* SrBi in P63/mmc: r²SCAN (remark: only rough, in a semimetal) Ep,mid/Ep,max of the three principal plasma energies 0.84
* BaIn2Sb2 in P63/mmc: r2SCAN+rVV10 (remark: only rough, in a semimetal) Ep,mid/Ep,max of the three principal plasma energies 0.35
* LiCu3S8 in C2/m: r²SCAN Ep,mid/Ep,max of the three principal plasma energies 0.90, ⟨ε2^inter⟩ (λ = 800–2500 nm) 13.4, average C_abs/V of a small sphere in water (λ = 700–1350 nm) 19.1 μm² per μm³, average C_abs/V of a small sphere in water (λ = 400–700 nm) 24.0 μm² per μm³
* NaHg2 in P6/mmm: r²SCAN Ep,mid/Ep,max of the three principal plasma energies 0.79